Computed values

Q: What does r2SCAN give for TiRuSi (Ima2)?
A: The interband ε2 (3 eV) is 22 and the interband ε2 (5 eV) is 9.2.

Q: What does r2SCAN give for ZrRh₅Al₄ (P4/mmm)?
A: The interband ε2 (0.5 eV) is 38, the interband ε2 (0.75 eV) is 22, the interband ε2 (1 eV) is 25, the interband ε2 (1.25 eV) is 25, the interband ε2 (1.5 eV) is 27 and the interband ε2 (2 eV) is 17.

Task: estimate the r2SCAN result for Y3Zn3Al8 (Immm).
Answer: interband ε2 (0.5 eV) 68, interband ε2 (0.75 eV) 57, interband ε2 (1 eV) 42, interband ε2 (1.25 eV) 41, interband ε2 (1.5 eV) 34 and interband ε2 (2 eV) 31

Task: estimate the r2SCAN result for HfNbMn2 (I4/mmm).
Answer: interband ε2 (3 eV) 15 and interband ε2 (5 eV) 8.7

Task: estimate the r2SCAN result for LaCoRh₂B (P4/mmm).
Answer: interband ε2 (0.5 eV) 11, interband ε2 (0.75 eV) 11, interband ε2 (1 eV) 15, interband ε2 (1.25 eV) 19, interband ε2 (1.5 eV) 24 and interband ε2 (2 eV) 28

Q: What does r2SCAN give for Pt₂Ag₈Au (C2/m)?
A: The interband ε2 (3 eV) is 7.6 and the interband ε2 (5 eV) is 4.5.

Task: estimate the r2SCAN result for BaSrAgGe₃ (Fmmm).
Answer: interband ε2 (0.5 eV) 13, interband ε2 (0.75 eV) 20, interband ε2 (1 eV) 18, interband ε2 (1.25 eV) 14, interband ε2 (1.5 eV) 13 and interband ε2 (2 eV) 16

Q: What does r2SCAN+rVV10 give for La₄PSe₃ (I4/mmm)?
A: The interband ε2 (3 eV) is 3.1 and the interband ε2 (5 eV) is 6.8.

Task: estimate the r2SCAN result for Au₈In₂Ga (Immm).
Answer: interband ε2 (0.5 eV) 73, interband ε2 (0.75 eV) 52, interband ε2 (1 eV) 32, interband ε2 (1.25 eV) 20, interband ε2 (1.5 eV) 21 and interband ε2 (2 eV) 17

Q: What does r2SCAN give for In₅Sn (R32)?
A: The interband ε2 (0.5 eV) is 199, the interband ε2 (0.75 eV) is 116, the interband ε2 (1 eV) is 66, the interband ε2 (1.25 eV) is 44, the interband ε2 (1.5 eV) is 30 and the interband ε2 (2 eV) is 13.

Q: What does r2SCAN give for La₄Rh₁₂B₃As (Im3̄m)?
A: The interband ε2 (0.5 eV) is 8.3, the interband ε2 (0.75 eV) is 11, the interband ε2 (1 eV) is 15, the interband ε2 (1.25 eV) is 22, the interband ε2 (1.5 eV) is 29 and the interband ε2 (2 eV) is 24.

Task: estimate the r2SCAN+rVV10 result for La₄GeTeS₂ (P2/m).
Answer: interband ε2 (0.5 eV) 20, interband ε2 (0.75 eV) 9.5, interband ε2 (1 eV) 6.2, interband ε2 (1.25 eV) 6.2, interband ε2 (1.5 eV) 7.4 and interband ε2 (2 eV) 5.8

Q: What does r2SCAN give for MgGa₃Sn (Pmmn)?
A: The interband ε2 (3 eV) is 11 and the interband ε2 (5 eV) is 2.1.

Task: estimate the r2SCAN result for ScAgSn (P6̄2m).
Answer: interband ε2 (3 eV) 13 and interband ε2 (5 eV) 9.2

Task: estimate the r2SCAN result for YSc₂Au₄Si₄ (Immm).
Answer: interband ε2 (3 eV) 18 and interband ε2 (5 eV) 8.8

Task: estimate the r2SCAN result for Ca₂Rh₅AlP₂ (P4/mbm).
Answer: interband ε2 (0.5 eV) 36, interband ε2 (0.75 eV) 30, interband ε2 (1 eV) 31, interband ε2 (1.25 eV) 24, interband ε2 (1.5 eV) 21 and interband ε2 (2 eV) 16

Task: estimate the r2SCAN result for Hf₈RhPd₃ (P4/mmm).
Answer: interband ε2 (0.5 eV) 47, interband ε2 (0.75 eV) 35, interband ε2 (1 eV) 25, interband ε2 (1.25 eV) 25, interband ε2 (1.5 eV) 23 and interband ε2 (2 eV) 26

Q: What does r2SCAN give for NdNi₄Cd (F4̄3m)?
A: The interband ε2 (0.5 eV) is 59, the interband ε2 (0.75 eV) is 58, the interband ε2 (1 eV) is 55, the interband ε2 (1.25 eV) is 38, the interband ε2 (1.5 eV) is 34 and the interband ε2 (2 eV) is 20.

Q: What does r2SCAN give for CeRh₂Si (Cmcm)?
A: The interband ε2 (0.5 eV) is 57, the interband ε2 (0.75 eV) is 42, the interband ε2 (1 eV) is 32, the interband ε2 (1.25 eV) is 31, the interband ε2 (1.5 eV) is 26 and the interband ε2 (2 eV) is 23.

Q: What does r2SCAN give for Ti2Nb2Rh (I4/mmm)?
A: The interband ε2 (3 eV) is 17 and the interband ε2 (5 eV) is 11.

Q: What does r2SCAN give for MgRh₁₄Ir (P4/mmm)?
A: The interband ε2 (3 eV) is 15 and the interband ε2 (5 eV) is 4.2.

Q: What does r2SCAN give for Hf4GeSi (I422)?
A: The interband ε2 (3 eV) is 16 and the interband ε2 (5 eV) is 9.0.

Task: estimate the r2SCAN result for Ca₂RhPdP₂ (Pmc2₁).
Answer: interband ε2 (0.5 eV) 4.4, interband ε2 (0.75 eV) 7.7, interband ε2 (1 eV) 6.9, interband ε2 (1.25 eV) 12, interband ε2 (1.5 eV) 21 and interband ε2 (2 eV) 14

Q: What does r2SCAN+rVV10 give for LaSb₃ (Pm3̄m)?
A: The interband ε2 (0.5 eV) is 36, the interband ε2 (0.75 eV) is 67, the interband ε2 (1 eV) is 40, the interband ε2 (1.25 eV) is 26, the interband ε2 (1.5 eV) is 20 and the interband ε2 (2 eV) is 24.